formula  space group  method  result
Ag$_{2}$(HF)$_{2}$(HF$_{2}$)F$_{2}$  C2/c  r2SCAN  silver 4d occupation number per atom 9.6; mean energy of the filled silver 4d states measured from the valence band edge -1.72 eV; hydrogen 1s occupation number per atom 0.3; mean energy of the filled hydrogen 1s states measured from the valence band edge -7.73 eV; fluorine 2p occupation number per atom 5.6; mean energy of the filled fluorine 2p states measured from the valence band edge -4.08 eV
Pu$_{2}$TeF$_{4}$  R$\bar{3}$m  r2SCAN+U  tellurium 5p occupation number per atom 4.5; mean energy of the filled tellurium 5p states measured from the valence band edge -1.90 eV; fluorine 2p occupation number per atom 5.5; mean energy of the filled fluorine 2p states measured from the valence band edge -6.39 eV